First-principles data

Within optB88-vdW, NiCu2Zn in Fm-3m is found to have a unit cell volume of 190.8 Å³ and a number of atoms in the cell of 16.